crystal; space group; functional; magnetization M [μB per atom]
Rb₂NaAu₂; No. 15; r²SCAN; 0.00